First-principles data

| Compound | Functional | Unrelaxed work of separation [J/m²] | Spacing [Å] | Work function of the contact [eV] | Change of vacuum level on adding the sheet [eV] |
|---|---|---|---|---|---|
| WS2 monolayer in contact with RuO2(110) | r2SCAN+rVV10 | 0.429 | 2.37 | 5.51 | -0.186 |
| antimonene monolayer in contact with Mg(0001) | r2SCAN+rVV10 | 0.469 | 2.79 | 3.93 | 0.232 |